C₄CoFeMn₂ (I-4) by BEEF-vdW (remark: another spin order may be lower) => net moment 1.00 μB/formula unit
CsK2P (Fm-3m) by r2SCAN+rVV10 => net moment 0.00 μB/formula unit
MnS2 (Pa-3) by DFT (PBEsol) (remark: other calculations of this phase find no net moment) => net moment 1.00 μB/formula unit
BaBi₂Li₂Sr (P-3m1) by r2SCAN meta-GGA => net moment 0.00 μB/formula unit